Simulation summary

DFT (PBE) gives Ti2MoPt [Fm-3m, No. 225] a unit cell volume (Z = 4) of 248.2 Å³.
r2SCAN meta-GGA gives PtAu [Cmmm, No. 65] a unit cell volume of 65.96 Å³ and a number of atoms in the cell of 4.
r2SCAN meta-GGA gives K3LiGe4 [Pnma, No. 62] a unit cell volume of 935.7 Å³ and a number of formula units Z of 4.
OFR2 gives TaNbInC [P-3m1] a unit cell volume (8 atoms) of 124.0 Å³.
r2SCAN meta-GGA predicts that Na2Mg11Ga6 [R-3m, No. 166] has a unit cell volume (hexagonal axes, Z = 3) of 1224 Å³.
N12 predicts that MgTaRu2 [Fm-3m, No. 225] has a unit cell volume of 237.5 Å³ and a number of formula units Z of 4.
r2SCAN meta-GGA predicts that Gd2S3-type Y2O3 has a unit cell volume of 256.0 Å³ and a number of atoms in the cell of 20.
MACE-MPA-0 (machine-learned potential) predicts that Ta3NbC5 [Cm] has a unit cell volume (18 atoms) of 221.3 Å³.